Computed values

CsYbBr3 in Pm-3m was studied in r2SCAN+rVV10 (remark: has imaginary modes), where its frequency of the most unstable phonon mode equals -21 cm⁻¹, its maximum phonon frequency equals 189 cm⁻¹ and its highest Γ-point LO phonon wavenumber equals 189 cm⁻¹.

In₂Sn₅ in Immm, No. 71 was studied in r2SCAN meta-GGA, where its electric field gradient Vzz at In equals -1.82 ×10²¹ V/m², its electric field gradient asymmetry η at the indium nucleus equals 0.79, its In quadrupolar coupling constant CQ (absolute value) equals 34.0 MHz and its highest nuclear quadrupole resonance frequency of indium equals 5.37 MHz.

The (1 0 5̄) facet of YSiBr₅ in P2₁/m, No. 11 was studied in r2SCAN meta-GGA, where its surface energy σ equals 0.0 J m-2.

KNa2TlCl6 in R3 was studied in r2SCAN+rVV10, where its occupied Cl 3p band center relative to the valence band maximum equals -0.81 eV.

Within r2SCAN+rVV10, Cs₂PaI₈ in C2/m, No. 12 is found to have an electric field gradient Vzz at Cs of -8.35 ×10²¹ V/m², an electric field gradient asymmetry η at the cesium nucleus of 0.67, a Cs quadrupolar coupling constant CQ (absolute value) of 0.693 MHz and a highest nuclear quadrupole resonance frequency of cesium of 0.141 MHz.

Within r2SCAN+rVV10, antimony-121 Mössbauer spectra of Li₃RaSb₂ in C2/m, No. 12 is found to have an average Mössbauer isomer shift (IS) referenced to InSb of 1.21 mm/s.

Within r2SCAN+rVV10, La₄SnAsTe₂ in P2/m, No. 10 is found to have an elastic stiffness constant C44 of 49.4 GPa, an elastic stiffness constant C55 of 49.0 GPa, an elastic stiffness constant C66 of 36.0 GPa, an elastic stiffness constant C15 of -21.0 GPa, an elastic stiffness constant C25 of 20.6 GPa and an elastic stiffness constant C35 of 0.1 GPa.

Ti₃NbIn₂ in P4/mmm, No. 123 was studied in r2SCAN meta-GGA, where its interband ε2 at 3 eV equals 16 and its interband ε2 at 5 eV equals 11.

Within r2SCAN meta-GGA, Sc₅Hf₃N₈ in R3̄m, No. 166 is found to have a cell volume per atom of 11 Å3/atom.

Within r2SCAN+rVV10, Tl5IF4 in C2/m is found to have a hole effective mass along [010] of 0.36 m_0.

barium orthosilicate in Fddd, No. 70 was studied in r2SCAN meta-GGA, where its total (electronic + ionic) dielectric constant equals 10.

Within HSE06 hybrid DFT, Ir₃PtCu₄ in C2/m, No. 12 is found to have an average DOS within approximately ±0.4 eV of the Fermi level of 0.780 states/eV per atom.

BaPdSb in P6₃/mmc, No. 194 was studied in r2SCAN+rVV10, where its bulk modulus equals 58 GPa.

Rb₂YUTe₄ in P2/m, No. 10 was studied in r2SCAN+rVV10, where its ΔE to next VB (same spin) equals 0.04 eV.

Within r2SCAN+rVV10 with HSE06 band edges, the NaCl(100) [Fm3̄m]/Sm₂O₂Se(011̄1) [P3̄m1] heterointerface (remark: 4f levels left out) is found to have a valence-band offset (NaCl minus Sm₂O₂Se) of -3.25 eV and a conduction-band offset (NaCl minus Sm₂O₂Se) of 0.465 eV.

ordered Sc₀.₅Al₀.₅N in Pmc2₁, No. 26 was studied in r2SCAN meta-GGA, where its average on-site force constant of Sc equals 294 N/m, its average on-site force constant of Al equals 299 N/m and its average on-site force constant of N equals 270 N/m.